With r2SCAN meta-GGA, we obtain for Na2ZnSn3 (Cm) an atomic volume of 26.1 A^3/atom.
Calculations on orthorhombic TiNb₂Mo (#71) with r2SCAN meta-GGA yield a 44 component of the elastic stiffness tensor in Voigt notation of 82.8 GPa, a 55 component of the elastic stiffness tensor in Voigt notation of 65.2 GPa and a 66 component of the elastic stiffness tensor in Voigt notation of 18.5 GPa.
Calculations on tetragonal CaMnAs₂ (#129) with r2SCAN meta-GGA yield a volume-normalized absorption cross section of a small nanosphere in water (400–700 nm) of 19 μm²/μm³ and a volume-normalized absorption cross section of a small nanosphere in water (700–1350 nm) of 7.8 μm²/μm³.
With HSE06 hybrid DFT, we obtain for tetragonal Ba₃Sc₂O₅F₂ (#107) a calculated energy band gap of 5.16 eV.
With r2SCAN meta-GGA, we obtain for rhombohedral BiScO₃ (#161) (remark: signs depend on the cell's orientation) an electronic term of the EO tensor element r33 of 1.08 pm/V, an electronic term of the EO tensor element r13 of 0.81 pm/V, an electronic term of the EO tensor element r51 of 0.86 pm/V and an electronic term of the EO tensor element r22 of -0.02 pm/V.
With r2SCAN+rVV10, we obtain for monoclinic Sr₆RhPd (#12) a bare Drude plasma energy of 2.45 eV, a lowest of the three principal unscreened plasma energies of 2.21 eV, a lowest plasmon energy ħω_pl of 5.49 eV, a negative of the ratio of the real to the imaginary part of the permittivity at 633 nm of 0.67, a solar absorptance of an opaque sample of 41 % and a T_lum (film thickness 10 nm) of 52 %.
Calculations on orthorhombic Ti₂Ni₅Ir (#55) with r2SCAN meta-GGA yield a Ti–Ni nearest-neighbor distance of 2.52 Å, a shortest Ni–Ni bond length of 2.53 Å and a Ti–Ir nearest-neighbor distance of 2.57 Å.
Calculations on hexagonal HoHg₂ (#191) with r2SCAN meta-GGA yield an optical dielectric constant (real part, 633 nm) of -4.2 and an ε″(633 nm) of 18.
With r2SCAN meta-GGA, we obtain for Fe2Rh6Pt (C2/m) a plasma energy of 2.79 eV, a Fermi velocity vF (rms) of 2.12 ×10⁵ m/s, a ρλ of 14.8 ×10⁻¹⁶ Ω m², a lowest free-carrier plasma energy of 2.49 eV, a ħω_p (max) of 3.04 eV and a best-axis ρλ of 12.3 ×10⁻¹⁶ Ω m².
Calculations on tetragonal YTa₂Ru₂ (#139) with r2SCAN meta-GGA yield a compression modulus of 166 GPa.
Calculations on Zr2Mo (C2/m) (on the lattice of Ti2Mo) with r2SCAN meta-GGA yield an electrical resistivity at 300 K of 27.2 micro-ohm cm.
Calculations on a freestanding sheet of trigonal Mg₂MnI₆ (#162) (1 ML) with rVV10 yield an energy of cleavage of 0.27 J/m^2.